According to r²SCAN+rVV10, Pb5Tl2F12 (I4/mmm) (remark: without LO-TO splitting) has a highest optical phonon frequency at Γ of 335 cm^-1.